r2SCAN+DMFT at 600 K with a fixed double counting, paramagnetic run on Y2CrNiSi4 (No. 59), double counting: fixed, bands: r2scan, kelvin: 600 finished: DMFT gap in the paramagnetic phase = 0.0 eV, long-lived local magnetic moment (DMFT) = 1.57 μ_B, equal-time local moment from DMFT = 2.49 μ_B
PBEsol+DMFT at 600 K with a fixed double counting, paramagnetic run on VMo2S4 (No. 12), double counting: fixed, kelvin: 600 finished: DMFT gap in the paramagnetic phase = 0.0 eV, long-lived local magnetic moment (DMFT) = 2.60 μ_B, equal-time local moment from DMFT = 2.87 μ_B
PBEsol+DMFT at 600 K with a fixed double counting, paramagnetic run on Ti5CuBi3 (No. 193) finished: DMFT gap in the paramagnetic phase = 0.0 eV, m*/m_band (DMFT) = 1.28, linear specific-heat coefficient γ (DMFT, per f.u.) = 15.6 mJ/(mol K²), highest DMFT-calculated instantaneous local moment along the quantization axis = 1.72 μ_B, maximum persistent local magnetic moment along one axis in the paramagnetic state (DMFT) = 0.20 μ_B
PBEsol+DMFT at 600 K with a fixed double counting, paramagnetic run on LaCo2Cu3 (No. 65), double counting: fixed, bands: pbesol, kelvin: 600 finished: DMFT gap in the paramagnetic phase = 0.0 eV, m*/m_band (DMFT) = 2.02, linear specific-heat coefficient γ (DMFT, per f.u.) = 36.9 mJ/(mol K²), maximum persistent local magnetic moment along one axis in the paramagnetic state (DMFT) = 0.72 μ_B, highest DMFT-calculated instantaneous local moment along the quantization axis = 1.56 μ_B
PBEsol+DMFT at 600 K, paramagnetic run on CuV8O20 (No. 10), double counting: following, bands: pbesol, kelvin: 600 finished: DMFT gap in the paramagnetic phase = 0.0 eV, m*/m_band (DMFT) = 1.43, linear specific-heat coefficient γ (DMFT, per f.u.) = 34.7 mJ/(mol K²), maximum persistent local magnetic moment along one axis in the paramagnetic state (DMFT) = 0.42 μ_B, highest DMFT-calculated instantaneous local moment along the quantization axis = 1.55 μ_B
r2SCAN+DMFT at 600 K with a fixed double counting, paramagnetic run on Ti5Al2C3 (No. 166) finished: DMFT gap in the paramagnetic phase = 0.0 eV, m*/m_band (DMFT) = 1.11, linear specific-heat coefficient γ (DMFT, per f.u.) = 7.5 mJ/(mol K²), highest DMFT-calculated instantaneous local moment along the quantization axis = 1.54 μ_B, maximum persistent local magnetic moment along one axis in the paramagnetic state (DMFT) = 0.04 μ_B
r2SCAN+DMFT at 600 K with a fixed double counting, paramagnetic run on Ti3MoC4 (No. 166) finished: DMFT gap in the paramagnetic phase = 0.0 eV, m*/m_band (DMFT) = 1.07, linear specific-heat coefficient γ (DMFT, per f.u.) = 4.6 mJ/(mol K²), highest DMFT-calculated instantaneous local moment along the quantization axis = 1.71 μ_B, maximum persistent local magnetic moment along one axis in the paramagnetic state (DMFT) = 0.07 μ_B
r2SCAN+DMFT at 600 K, paramagnetic run on Sr2GaCrPO3 (No. 129), double counting: following, bands: r2scan, kelvin: 600 finished: DMFT gap in the paramagnetic phase = 0.0 eV, long-lived local magnetic moment (DMFT) = 1.53 μ_B, equal-time local moment from DMFT = 2.45 μ_B
r2SCAN+DMFT at 600 K with a fixed double counting, paramagnetic run on Fe11Ni9Si12 (No. 38), double counting: fixed, bands: r2scan, kelvin: 600 finished: DMFT gap in the paramagnetic phase = 0.0 eV, highest DMFT-calculated instantaneous local moment along the quantization axis = 1.89 μ_B
PBEsol+DMFT at 600 K with a fixed double counting, paramagnetic run on V2CoC2 (No. 139), double counting: fixed, bands: pbesol, kelvin: 600 finished: DMFT gap in the paramagnetic phase = 0.0 eV, m*/m_band (DMFT) = 2.57, linear specific-heat coefficient γ (DMFT, per f.u.) = 31.9 mJ/(mol K²), maximum persistent local magnetic moment along one axis in the paramagnetic state (DMFT) = 0.78 μ_B, highest DMFT-calculated instantaneous local moment along the quantization axis = 1.73 μ_B
PBEsol+DMFT at 600 K with a fixed double counting, paramagnetic run on Co2ZnSi (No. 187), double counting: fixed, bands: pbesol, kelvin: 600 finished: DMFT gap in the paramagnetic phase = 0.0 eV, m*/m_band (DMFT) = 1.70, linear specific-heat coefficient γ (DMFT, per f.u.) = 17.8 mJ/(mol K²), long-lived local magnetic moment (DMFT) = 0.30 μ_B, highest DMFT-calculated instantaneous local moment along the quantization axis = 1.38 μ_B
PBEsol+DMFT at 600 K with a fixed double counting, paramagnetic run on KNa2Sc2TiSe6 (C2/m) finished: DMFT gap in the paramagnetic phase = 0.0 eV, highest DMFT-calculated instantaneous local moment along the quantization axis = 1.54 μ_B, maximum persistent local magnetic moment along one axis in the paramagnetic state (DMFT) = 1.02 μ_B
PBEsol+DMFT at 600 K with a fixed double counting, paramagnetic run on V3Te (No. 223) finished: DMFT gap in the paramagnetic phase = 0.0 eV, m*/m_band (DMFT) = 1.28, linear specific-heat coefficient γ (DMFT, per f.u.) = 8.1 mJ/(mol K²), equal-time local moment from DMFT = 1.9 μ_B, long-lived local magnetic moment (DMFT) = 0.15 μ_B
PBEsol+DMFT at 600 K with a fixed double counting, paramagnetic run on Co5SiB2 (No. 140) finished: DMFT gap in the paramagnetic phase = 0.0 eV, m*/m_band (DMFT) = 1.59, linear specific-heat coefficient γ (DMFT, per f.u.) = 39.5 mJ/(mol K²), highest DMFT-calculated instantaneous local moment along the quantization axis = 1.46 μ_B, maximum persistent local magnetic moment along one axis in the paramagnetic state (DMFT) = 0.39 μ_B
r2SCAN+DMFT at 600 K with a fixed double counting, paramagnetic run on Mn3Ga2Al2 (No. 12) finished: DMFT gap in the paramagnetic phase = 0.0 eV, equal-time local moment from DMFT = 3.099 μ_B, long-lived local magnetic moment (DMFT) = 2.74 μ_B
PBEsol+DMFT at 600 K with a fixed double counting, paramagnetic run on HfTi5Cr6Ge6 (No. 38), double counting: fixed, bands: pbesol, kelvin: 600 finished: DMFT gap in the paramagnetic phase = 0.0 eV, m*/m_band (DMFT) = 2.85, linear specific-heat coefficient γ (DMFT, per f.u.) = 239.8 mJ/(mol K²), long-lived local magnetic moment (DMFT) = 1.76 μ_B, equal-time local moment from DMFT = 2.65 μ_B
r2SCAN+DMFT at 600 K with a fixed double counting, paramagnetic run on FeCo5Ga6 (Immm) finished: DMFT gap in the paramagnetic phase = 0.0 eV, m*/m_band (DMFT) = 1.46, linear specific-heat coefficient γ (DMFT, per f.u.) = 15.3 mJ/(mol K²), highest DMFT-calculated instantaneous local moment along the quantization axis = 1.74 μ_B, maximum persistent local magnetic moment along one axis in the paramagnetic state (DMFT) = 0.29 μ_B
PBEsol+DMFT at 600 K, paramagnetic run on Co2HfO6 (No. 162), double counting: following, bands: pbesol, kelvin: 600 finished: DMFT gap in the paramagnetic phase = 0.0 eV, m*/m_band (DMFT) = 3.21, linear specific-heat coefficient γ (DMFT, per f.u.) = 85.5 mJ/(mol K²), maximum persistent local magnetic moment along one axis in the paramagnetic state (DMFT) = 0.90 μ_B, highest DMFT-calculated instantaneous local moment along the quantization axis = 1.53 μ_B
r2SCAN+DMFT at 600 K with a fixed double counting, paramagnetic run on MnCo7 (No. 225), double counting: fixed, kelvin: 600 finished: DMFT gap in the paramagnetic phase = 0.0 eV, highest DMFT-calculated instantaneous local moment along the quantization axis = 2.97 μ_B
PBEsol+DMFT at 600 K with a fixed double counting, paramagnetic run on W7Cr (No. 229) finished: DMFT gap in the paramagnetic phase = 0.0 eV, m*/m_band (DMFT) = 1.09, linear specific-heat coefficient γ (DMFT, per f.u.) = 10.8 mJ/(mol K²), equal-time local moment from DMFT = 1.928 μ_B, long-lived local magnetic moment (DMFT) = 0.23 μ_B
PBEsol+DMFT at 600 K with a fixed double counting, paramagnetic run on Mn2CuAl3 (C2/m), double counting: fixed, bands: pbesol, kelvin: 600 finished: DMFT gap in the paramagnetic phase = 0.0 eV, maximum persistent local magnetic moment along one axis in the paramagnetic state (DMFT) = 2.33 μ_B, highest DMFT-calculated instantaneous local moment along the quantization axis = 2.81 μ_B
PBEsol+DMFT at 600 K with a fixed double counting, paramagnetic run on TiAg4 (I4/m), double counting: fixed, bands: pbesol, kelvin: 600 finished: DMFT gap in the paramagnetic phase = 0.0 eV, m*/m_band (DMFT) = 1.52, linear specific-heat coefficient γ (DMFT, per f.u.) = 12.3 mJ/(mol K²), maximum persistent local magnetic moment along one axis in the paramagnetic state (DMFT) = 0.58 μ_B, highest DMFT-calculated instantaneous local moment along the quantization axis = 1.80 μ_B
r2SCAN+DMFT at 600 K with a fixed double counting, paramagnetic run on Co2C (No. 58) finished: DMFT gap in the paramagnetic phase = 0.0 eV, highest DMFT-calculated instantaneous local moment along the quantization axis = 1.43 μ_B, maximum persistent local magnetic moment along one axis in the paramagnetic state (DMFT) = 0.20 μ_B
r2SCAN+DMFT at 600 K with a fixed double counting, paramagnetic run on Sc4TiN5 (No. 139) finished: DMFT gap in the paramagnetic phase = 0.0 eV, m*/m_band (DMFT) = 1.12, highest DMFT-calculated instantaneous local moment along the quantization axis = 1.40 μ_B, maximum persistent local magnetic moment along one axis in the paramagnetic state (DMFT) = 0.10 μ_B
PBEsol+DMFT at 600 K with a fixed double counting, paramagnetic run on Mg4Co5Ru3 (No. 187), double counting: fixed, bands: pbesol, kelvin: 600 finished: DMFT gap in the paramagnetic phase = 0.0 eV, m*/m_band (DMFT) = 1.80, linear specific-heat coefficient γ (DMFT, per f.u.) = 64.9 mJ/(mol K²), maximum persistent local magnetic moment along one axis in the paramagnetic state (DMFT) = 0.70 μ_B, highest DMFT-calculated instantaneous local moment along the quantization axis = 1.53 μ_B
PBEsol+DMFT at 600 K with a fixed double counting, paramagnetic run on Fe7GaAl4 (No. 164) finished: DMFT gap in the paramagnetic phase = 0.0 eV, highest DMFT-calculated instantaneous local moment along the quantization axis = 2.22 μ_B, maximum persistent local magnetic moment along one axis in the paramagnetic state (DMFT) = 1.57 μ_B
PBEsol+DMFT at 600 K with a fixed double counting, paramagnetic run on HfCoSn (No. 189) finished: DMFT gap in the paramagnetic phase = 0.0 eV, m*/m_band (DMFT) = 1.33, linear specific-heat coefficient γ (DMFT, per f.u.) = 3.0 mJ/(mol K²), highest DMFT-calculated instantaneous local moment along the quantization axis = 1.44 μ_B, maximum persistent local magnetic moment along one axis in the paramagnetic state (DMFT) = 0.20 μ_B
PBEsol+DMFT at 600 K with a fixed double counting, paramagnetic run on NiPt8 (No. 139) finished: DMFT gap in the paramagnetic phase = 0.0 eV, m*/m_band (DMFT) = 1.28, linear specific-heat coefficient γ (DMFT, per f.u.) = 52.5 mJ/(mol K²), highest DMFT-calculated instantaneous local moment along the quantization axis = 1.07 μ_B, maximum persistent local magnetic moment along one axis in the paramagnetic state (DMFT) = 0.53 μ_B
PBEsol+DMFT at 600 K with a fixed double counting, paramagnetic run on CrCoAl2 (No. 123), double counting: fixed, bands: pbesol, kelvin: 600 finished: DMFT gap in the paramagnetic phase = 0.0 eV, maximum persistent local magnetic moment along one axis in the paramagnetic state (DMFT) = 2.81 μ_B, highest DMFT-calculated instantaneous local moment along the quantization axis = 3.24 μ_B
r2SCAN+DMFT at 600 K with a fixed double counting, paramagnetic run on Ti3FeN (No. 221), double counting: fixed, bands: r2scan, kelvin: 600 finished: DMFT gap in the paramagnetic phase = 0.0 eV
r2SCAN+DMFT at 600 K, paramagnetic run on LaMoO3 (Pnma), double counting: following, kelvin: 600 finished: DMFT gap in the paramagnetic phase = 1.4 eV, maximum persistent local magnetic moment along one axis in the paramagnetic state (DMFT) = 2.66 μ_B, highest DMFT-calculated instantaneous local moment along the quantization axis = 2.85 μ_B
r2SCAN+DMFT at 600 K with a fixed double counting, paramagnetic run on TaFe2AlC2 (No. 194), double counting: fixed, bands: r2scan, kelvin: 600 finished: DMFT gap in the paramagnetic phase = 0.0 eV, m*/m_band (DMFT) = 1.25, linear specific-heat coefficient γ (DMFT, per f.u.) = 9.3 mJ/(mol K²), maximum persistent local magnetic moment along one axis in the paramagnetic state (DMFT) = 0.17 μ_B, highest DMFT-calculated instantaneous local moment along the quantization axis = 1.67 μ_B